First-principles data

TPSS predicts that Nb2CrFe [P4/mmm] has a magnetic moment of 0.35 μB per formula unit. r²SCAN gives BaMnAs2 [Cmcm] a total magnetic moment of 0.00 μB per formula unit. r²SCAN+rVV10 gives NiTi2Te5 [C2/m] a net magnetic moment of 0.00 μB/formula unit. r²SCAN predicts that Rh3Co2 [R-3m] (remark: other calculations of this phase find no net moment) has a total spin moment of 4.88 μB per formula unit. r²SCAN+D4 predicts that LiScZrTe4 [P3m1] has a magnetic moment per formula unit of 0.00 μB. r²SCAN predicts that MgCo10Zn4Si5 [I4/m] has a net moment per formula unit of 0.00 μB. r²SCAN+rVV10 gives NaCrON [I2_12_12_1] a magnetic moment of 2.0 μB per formula unit. r²SCAN+U gives CeCr3(BO3)4 [R32] a net magnetic moment of 10.0 μB per formula unit. r²SCAN predicts that Li5Sn [P6/mmm] has a magnetic moment per formula unit of 0.00 μB. r²SCAN+rVV10 gives SrFeB [P4/nmm] a magnetic moment of 0.00 μB/formula unit. GGA-PBEsol gives U2Ru3Ga [R-3m] (remark: the magnetic order is undecided) a net magnetic moment of 0.46 μB per formula unit. r²SCAN gives YSe2 [P4/nmm] a total magnetic moment per formula unit of 0.00 μB. r²SCAN predicts that RbSrTiNbO6 [Pm] has a magnetic moment per formula unit of 0.00 μB. revPBE predicts that MnPtNi6 [P4/mmm] (remark: another spin order may be lower) has a total magnetic moment per formula unit of 7.51 μB. r²SCAN+U+rVV10 gives MnThI6 [C2] a total spin moment per formula unit of 0.00 μB. r²SCAN gives Li2MnSnSe4 [Pmn2_1] a total spin moment of 0.00 μB per formula unit.